DFT results

r2SCAN+rVV10 run on Ca(SH)2 (P-3m1) finished: nearest neighbours (H–S) = 1.34 Å, nearest neighbours (Ca–S) = 2.84 Å
r2SCAN run on La₃Mg₃Co₂ (C2/m, monoclinic) finished: nearest neighbours (La–Co) = 2.33 Å, nearest neighbours (Mg–Co) = 2.66 Å, nearest neighbours (La–Mg) = 3.31 Å
r2SCAN+rVV10 run on K₄InNp₃S₈ (R3̄m, rhombohedral) finished: nearest neighbours (In–S) = 2.73 Å, nearest neighbours (Np–S) = 2.80 Å, nearest neighbours (K–S) = 3.17 Å
r2SCAN+rVV10 run on Ca₃In₂Bi₄ (Pnnm, orthorhombic) finished: nearest neighbours (In–Bi) = 2.92 Å, nearest neighbours (Ca–Bi) = 3.17 Å
r2SCAN run on TiWZn (P4/nmm, tetragonal) finished: nearest neighbours (Zn–Zn) = 2.61 Å, nearest neighbours (W–W) = 2.70 Å, nearest neighbours (Ti–W) = 2.72 Å
r2SCAN+U run on Tl₂RhNp₃O₁₂ (P1, triclinic) finished: nearest neighbours (Rh–O) = 1.91 Å, nearest neighbours (Np–O) = 1.93 Å, nearest neighbours (Tl–O) = 2.71 Å
r2SCAN run on La3Mg2Al (P-3m1) finished: nearest neighbours (La–Al) = 3.36 Å, nearest neighbours (La–Mg) = 3.36 Å
r2SCAN run on Ta6C3N (R3) finished: nearest neighbours (Ta–N) = 2.14 Å, nearest neighbours (Ta–C) = 2.15 Å